DFT results

KLiSi2O5 [P21]
functional: r2SCAN
barrier height for polarisation switching, upper bound: 168 meV atom⁻¹
upper bound on the polar well depth: 159 meV atom⁻¹
upper bound on the ideal switching field: 82.4 MV/cm
nonpolar reference energy per atom above the polar state: 161 meV atom⁻¹

Ca$_{2}$In$_{2}$O$_{5}$ [Ima2, No. 46]
functional: r2SCAN
barrier height for polarisation switching, upper bound: 61.0 meV atom⁻¹
upper bound on the polar well depth: 35.5 meV atom⁻¹
upper bound on the ideal switching field: 21.8 MV/cm
nonpolar reference energy per atom above the polar state: 61.0 meV atom⁻¹